Formula  Symmetry  Theory  Unit-cell volume (hexagonal axes, 18 atoms) [Å³]
SrSiF  R-3m  LDA  342.5